Simulation summary

Task: estimate the DFT (r2SCAN) result for InTe₃ [No. 11].
Answer: unit cell volume (Z = 2) 253.8 Å³ and volume per atom 31.73 Å³

Q: What does MACE-MPA-0+D3(BJ) (machine-learned potential) give for Ba₂ZrTiO₆ [No. 99]?
A: The unit cell volume is 141.8 Å³ and the number of formula units Z is 1.

Task: estimate the DFT-PBEsol result for LiInAg₆O₄ [No. 166].
Answer: unit cell volume (hexagonal axes, 36 atoms) 642.9 Å³ and volume per atom 17.86 Å³

Task: estimate the hybrid DFT (HSE06) result for Na₄TiO₄ [No. 2].
Answer: unit cell volume (18 atoms) 252.7 Å³

Task: estimate the SevenNet-l3i5 (machine-learned potential) result for tetragonal BaFe₂As₂.
Answer: unit cell volume 200.7 Å³ and number of atoms in the cell 10

Q: What does DFT (LDA) give for CsBH₄ [No. 216]?
A: The unit cell volume (Z = 4) is 349.3 Å³.

Task: estimate the DFT (r2SCAN) result for Co5Ni4Cu2Ag [Cm].
Answer: unit cell volume (Z = 2) 273.0 Å³

Task: estimate the rev-vdW-DF2 result for TaMo₃Se₈ [No. 187].
Answer: unit cell volume 250.6 Å³, number of atoms in the cell 12 and volume per atom 20.88 Å³